First-principles data

The (110) surface of intermetallic Sr2Ca (I4/mmm) (5.8 Å thick layer) was studied in HSE12, where its workfunction equals 2.47 eV.